Computed values

BaCaTi2O6 in P4/mmm / r²SCAN / conventional cell volume 120.9 Å³ / number of atoms in the cell 10 / volume per atom 12.09 Å³
Ni₂Pd₄Ge₃ in Amm2 / PBEsol / volume of the conventional unit cell (Z = 2) 247.8 Å³